Calculated properties

r²SCAN gives monoclinic Ag₄MgPd₃O₈ (C2/m) a Pd–O nearest-neighbor distance of 2.02 Å, an Ag–O nearest-neighbor distance of 2.05 Å and a Mg–O nearest-neighbor distance of 2.09 Å.
r2SCAN+rVV10 predicts that orthorhombic AgNTe₂ (Cmmm) has a bulk modulus B_0 of 13 GPa.
MACE-MPA-0 (machine-learned potential) predicts that rhombohedral CsCdP₃O₆ (R3) (remark: without LO-TO splitting) has a highest phonon wavenumber at q = 0 (without LO–TO splitting) of 1013 cm^-1.
r2SCAN+rVV10 gives monoclinic Ra₆Se₅S (C2/m) an average Bader volume of Ra of 33.3 Å^3, an average Bader volume of Se of 45.0 Å^3 and an average Bader volume of S of 40.6 Å^3.
r²SCAN gives the spinel cobalt orthogermanate(311) surface a specific surface energy of 1.38 J m-2.
r²SCAN predicts that trigonal NiCu₂ (P-3m1) has a minimum optical phonon frequency ω_min at the Γ point (imaginary modes negative) of 107.5 cm^-1.
r²SCAN predicts that cubic Mg₄SnGeO₈ (F-43m) (remark: doubtful) has a hole eff. mass (directional harmonic avg.) of 0.912 m_e.
HSE predicts that MgZnTh2N4 (Pmm2) has a minimum optical phonon frequency ω_min at the Γ point (imaginary modes negative) of 70.03 cm^-1.
r²SCAN predicts that CaY2Pd4Ga2 (C2/m) has a theoretical VBM–CBM gap of 0.00 eV.
r²SCAN predicts that Mn2GeS4 (Pnma) (at 600 K) has a phonon frequency below which 50% of the heat is carried for a grain size of 100 nm of 49 cm^-1 and a phonon frequency below which 90% of the heat is carried for a grain size of 100 nm of 114 cm^-1.
r²SCAN gives monoclinic CaVO(AsO₄) (P2₁) an average Bader volume of Ca of 12.3 Å^3, an average Bader volume of V of 8.0 Å^3, an average Bader volume of As of 7.5 Å^3 and an average Bader volume of O of 14.1 Å^3.
r2SCAN+D3(BJ) predicts that trigonal ZnAl₂SnO₆ (P-3m1) has a minimum optical phonon frequency ω_min at the Γ point (imaginary modes negative) of 54.75 cm^-1.
r²SCAN predicts that Co3Ir5 (C2/c) has a theoretical VBM–CBM gap of 0.00 eV.
PET-OMat-S (machine-learned potential) gives Ti2CrCoPt2Al2 (Pmmm) a formation enthalpy of -0.65 eV per atom.
r2SCAN+rVV10 and HSE06 gives hexagonal cesium trichlorocuprate(II) (CsCuCl₃) (P6₁22) a strongest infrared line wavenumber of 256 cm^-1, an integrated molar absorption coefficient of the strongest IR band of 99.5 km/mol, a total integrated IR intensity of 440 km/mol and a highest longitudinal-optic (LO) polar mode frequency of 294 cm^-1.
GGA-PBEsol predicts that monoclinic ZnBi₂F₈ (C2/m) (remark: without LO-TO splitting) has a highest phonon wavenumber at q = 0 (without LO–TO splitting) of 520 cm^-1.
r²SCAN predicts that trigonal Ca₂PdIn₆ (P-3m1) has a formation enthalpy of -0.47 eV per atom.
r²SCAN gives tetragonal MgNiPt₂ (I4/mmm) a mean Bader charge on magnesium atoms of 1.63 e, a mean Bader charge on nickel atoms of 0.27 e and a mean Bader charge on platinum atoms of -0.95 e.
r²SCAN gives rhombohedral Zn₃ScGaO₆ (R3m) a specific heat at constant volume at 298 K of 0.524 kJ/(kg K).
r2SCAN+U gives BiNiCrO5 (P-1) a V_zz(Bi) of -68.5 ×10²¹ V/m², a Bi quadrupolar asymmetry parameter η_Q of 0.33, a size of the Bi NMR quadrupolar coupling C_Q of 699 MHz, a maximum bismuth nuclear quadrupole resonance (NQR) frequency of 115 MHz, a V_zz(Ni) of 1.48 ×10²¹ V/m² and a Ni quadrupolar asymmetry parameter η_Q of 0.27.
PBEsol+DMFT gives orthorhombic Mg₂NbAs₃ (Cmc2₁) a largest lasting magnetic moment of any d shell in the paramagnetic regime of 0.060 μ_B, a largest instantaneous d-shell magnetic moment of 1.721 μ_B and a ratio of the quasiparticle effective mass to the band mass of 1.069.
r2SCAN with HSE06 band edges predicts that a silicon vacancy (V_Si) in tetragonal Be₂GeSiAs₄ (I-4) has a N_unpaired (q = +1) of 1 and a N_unpaired (q = 0) of 0.00.
GGA-PBEsol gives rhombohedral LiFeTi₂O₆ (R3) (remark: not the ground state) a formation enthalpy of -2.51 eV per atom.
r²SCAN predicts that cubic Rb₂ThTeO₆ (Fm-3m) has a V/N of 15.4 A^3/atom.